DFT results

Calculations on C16H12BrN3S (P-1) with r2SCAN + SOC yield a valence spin splitting of 0.00 meV, a valence spin splitting coefficient α of 0.00 eV Å, a conduction spin splitting of 0.00 meV and a conduction spin splitting coefficient α of 0.00 eV Å.
With r2SCAN + SOC, we obtain for C19H13BrOS (P-1) a valence spin splitting of 0.00 meV, a valence spin splitting coefficient α of 0.00 eV Å, a conduction spin splitting of 0.00 meV and a conduction spin splitting coefficient α of 0.00 eV Å.
With r2SCAN + SOC, we obtain for Ag4TeSe2 (P1) a valence spin splitting of 19 meV and a conduction spin splitting of 12 meV.
Calculations on BaGeSe2 (Pmc21) with r2SCAN + SOC yield a valence spin splitting of 47 meV, a conduction spin splitting of 12 meV and a conduction spin splitting coefficient α of 0.21 eV Å.